Computed values

ZnMn₂O₆ (No. 162); r2SCAN+U; unit-cell volume (9 atoms): 87.84 Å³